Simulation summary

Formula & Symmetry & Theory & Result \\
\hline
TlAmTe2 & R-3m & r²SCAN+rVV10 & electrons per atom (filled shells, Te 5s) 1.6; band centre from the Fermi level (filled shells, Te 5s) -10.44 eV; electrons per atom (filled shells, Te 5p) 4.3; band centre from the Fermi level (filled shells, Te 5p) -1.93 eV \\
Sc2RhCu & Fm-3m & DFT-r2SCAN & electrons per atom (filled shells, Sc 3d) 1.9; band centre from the Fermi level (filled shells, Sc 3d) -2.27 eV; electrons per atom (filled shells, Rh 4d) 8.4; band centre from the Fermi level (filled shells, Rh 4d) -2.80 eV; electrons per atom (filled shells, Cu 3d) 9.7; band centre from the Fermi level (filled shells, Cu 3d) -3.42 eV \\